Within r²SCAN, SrCuSi (P63/mmc) is found to have a unit cell volume of 135.5 Å³, a number of formula units Z of 2 and a volume per atom of 22.59 Å³.

AlB2-type niobium diboride (P6/mmm) was studied in r²SCAN, where its volume of the conventional unit cell (Z = 1) equals 27.69 Å³.

Within PBEsol, LaPtSbO6 (P312) is found to have a conventional cell volume (Z = 1) of 124.4 Å³.

cubic ZrRhBi (F-43m) was studied in PBE, where its unit cell volume (12 atoms) equals 267.4 Å³ and its volume per atom equals 22.28 Å³.

Within HSE06, monoclinic Ir4In3Pb3 (P2/m) is found to have a volume of the conventional unit cell (Z = 1) of 204.8 Å³.

rhombohedral GaAl3N4 (R3m) was studied in r²SCAN, where its unit cell volume (hexagonal axes, 24 atoms) equals 256.0 Å³.

orthorhombic HfTaTiN3 (Imm2) was studied in SevenNet-0 (machine-learned potential), where its unit cell volume (Z = 2) equals 129.1 Å³ and its volume per atom equals 10.75 Å³.

monoclinic MgIn2As (Cm) was studied in PBEsol, where its conventional cell volume equals 191.6 Å³, its number of formula units Z equals 2 and its volume per atom equals 23.95 Å³.

monoclinic AlBiTaNbO8 (P2) was studied in MACE-MPA-0+D3(BJ) (machine-learned potential), where its cell volume (Z = 1) equals 145.2 Å³.

In5As3Se3 (Pmm2) was studied in r²SCAN+rVV10, where its volume of the unit cell (11 atoms) equals 319.3 Å³ and its volume per atom equals 29.03 Å³.

Gd2BiO2 (I4/mmm) was studied in MACE-MPA-0 (machine-learned potential), where its volume of the conventional unit cell equals 211.7 Å³ and its number of atoms in the cell equals 10.

YB5C (P4mm) was studied in PBE, where its volume of the conventional unit cell (7 atoms) equals 66.75 Å³ and its volume per atom equals 9.535 Å³.

2H-copper scandium oxide was studied in rigid-ion Morse (force field), where its volume of the conventional unit cell (8 atoms) equals 101.8 Å³.

trigonal Ti5VAl2C4 (P3m1) was studied in HSE12s, where its unit cell volume equals 145.0 Å³ and its number of formula units Z equals 1.

Within rev-vdW-DF2, WMo3Te8 (Imm2) is found to have a unit cell volume of 609.0 Å³ and a number of formula units Z of 2.

Within HSE06, trigonal Ho2O2Se (P-3m1) is found to have a cell volume of 84.45 Å³ and a number of formula units Z of 1.

orthorhombic YAsTe (Pnma) was studied in r²SCAN, where its cell volume V (Z = 4) equals 305.5 Å³ and its volume per atom equals 25.46 Å³.

Within PET-OMat-S (machine-learned potential), Zr3Au2Ga (P4/mmm) is found to have a unit cell volume of 116.3 Å³ and a number of formula units Z of 1.

Within PET-MAD-S 1.6+D3(BJ) (machine-learned potential), wolframite-type scandium orthotantalate is found to have a unit cell volume (Z = 2) of 138.4 Å³.

Within rigid-ion Morse (force field), tetragonal perovskite barium metatitanate (remark: doubtful) is found to have a cell volume (Z = 1) of 64.12 Å³ and a volume per atom of 12.82 Å³.

Within GAM, tetragonal Ti2Co3Al3 (P4mm) is found to have a unit-cell volume (Z = 1) of 105.5 Å³.

Within optB86b-vdW, tetragonal Na2MgSbI (P4/nmm) is found to have a unit cell volume of 299.3 Å³, a number of formula units Z of 2 and a volume per atom of 29.93 Å³.

ferroelectric sodium nitrite was studied in r²SCAN, where its unit cell volume equals 103.7 Å³ and its number of atoms in the cell equals 8.

quaternary Heusler CrFeCoGa was studied in optB86b-vdW (remark: doubtful), where its volume of the unit cell (Z = 4) equals 187.4 Å³.

Within PBEsol, cubic indium metal (In) (Im-3m) is found to have a volume of the unit cell of 51.05 Å³ and a number of atoms in the cell of 2.

Within PBE+D3(BJ), monoclinic diantimony triselenide (Sb2Se3) (C2/m) is found to have a unit cell volume of 262.4 Å³ and a number of atoms in the cell of 10.

AuSe (C2/m) was studied in r²SCAN0, where its cell volume V (8 atoms) equals 203.7 Å³.

Within r²SCAN, orthorhombic MgZnTe2 (Pmn2_1) is found to have a volume of the unit cell of 249.1 Å³, a number of formula units Z of 2 and a volume per atom of 31.14 Å³.

tetragonal argentic fluoride (AgF2) (P4_12_12) was studied in r²SCAN, where its unit cell volume equals 168.0 Å³ and its number of atoms in the cell equals 12.

rhombohedral PdPtH6 (R-3) was studied in HSE06, where its unit-cell volume (hexagonal axes, 24 atoms) equals 208.9 Å³ and its volume per atom equals 8.705 Å³.

Within r²SCAN, tetragonal ZrAl (P4/mmm) is found to have a cell volume V (Z = 1) of 38.40 Å³ and a volume per atom of 19.20 Å³.

Within r²SCAN, TiMn4Pt15 (P4/mmm) is found to have a unit cell volume (20 atoms) of 299.4 Å³ and a volume per atom of 14.97 Å³.